Computed values

Crystal & Symmetry & Theory & Square root of the mean-square Fermi velocity [×10⁶ m/s] & Electron–phonon coupling-weighted log-average phonon energy ħω_log [meV] & Allen–Dynes root-mean-square phonon frequency ω$_2$ [meV] & λ⟨(ħω)²⟩ [meV²] & Energy below which phonons contribute 50% of the EPC constant λ [meV] & Maximum phonon energy [meV] \\
\hline
YTe2 & P4/nmm & PBEsol + spin-orbit coupling & 1.12 & 9.2 & 11 & 53 & 9.5 & 22 \\
Ru$_2$YP$_2$ & No. 139 & DFT-r2SCAN & 0.54 & 23 & 28 & 320 & 19 & 59 \\
Al$_3$Zn & No. 166 & DFT-r2SCAN & 1.43 & 22 & 27 & 320 & 26 & 42 \\